Within r2SCAN+rVV10, the cubic Ir (111)/cubic V3Si (100) interface, coincidence cell 3 is found to have a work per unit area to separate the interface into two free surfaces of 5.89 J/m2, a shortest distance across the interface of 2.42 angstrom and a Φ(Ir) − Φ(V3Si) of 1.37 eV.